Simulation summary

Formula  Space group  Theory  Remark  Net moment [μB/formula unit]
layered perovskite rubidium lanthanum tantalate  -  r2SCAN+rVV10  -  0.00
ThSn₂  Cmcm  DFT (r2SCAN)  -  0.00
ScFeAl2  P4/mmm  r2SCAN+rVV10  another spin order may be lower  2.84
LiTlTcCl6  P-31c  r2SCAN+rVV10  -  0.00
TlGa₂F₇  I4/mmm  DFT (r2SCAN)  -  0.00
NaMg₂BiSe  P2₁/c  r2SCAN+rVV10  -  0.00
B1 potassium fluoride  -  DFT (r2SCAN)  -  0.00
Pb2BiTe4  C2/m  r2SCAN+rVV10  -  0.00
Sr2Ca3O5  C2/m  DFT (r2SCAN)  -  0.00
Ni₆Mo₂Sb₂O₁₇  P1̄  r2SCAN+U+rVV10  -  0.00
La₂TiTe  R3̄m  DFT (PBEsol)  not the ground state  1.97
Zn₆In₃GaAl₂S₁₅  P31m  optB86b-vdW  -  0.00
NaSnP  P6₃mc  DFT (r2SCAN)  -  0.00
FeCoPdNi  Pmmm  WC  another spin order may be lower  5.51
Ir3Ge7-type molybdenum antimonide  -  PBE+U  in its own antiferromagnetic order  0.00
Mn₂Co₂NiRhSn₂  P4̄m2  DFT (r2SCAN)  -  11.00
CoCu  P3m1  DFT (PBE)  -  1.60
AgAuSe  Fddd  r2SCAN+rVV10  -  0.00
yttrium amide  R3c  DFT (r2SCAN)  -  0.00
CuZn2AlSe4  P-42c  r2SCAN+rVV10  -  0.00
LiTcO₃  R3c  DFT (PBEsol)  -  0.00
Pb₃GeO₅  Pmc2₁  DFT (r2SCAN)  -  0.00
germanium dibromide  P3̄m1  rev-vdW-DF2  -  0.00
Ni₈Li₃Cu  P3̄m1  r2SCAN+rVV10  another spin order may be lower  4.54
Ta3Rh2Si3  Cmcm  DFT (PBE)  -  0.00
EuMoCoP₂  I4̄m2  DFT (r2SCAN)  doubtful: it relaxed to a cell whose proportions differ from the given one's by over 8%; another spin order may be lower  6.36
PbI2  P63/mmc  HSE06+D3  -  0.00
SrGaSn5  R3m  DFT (r2SCAN)  -  0.00
LiMg₅B₁₂  P6/mmm  DFT (r2SCAN)  -  0.00
chromium(II) chloride  Pnnm  LAK  in its own antiferromagnetic order  0.00
W₂Fe₂₁B₆  Fm3̄m  DFT (r2SCAN)  -  46.30
CsAs₂F₇  C2  DFT (r2SCAN)  -  0.00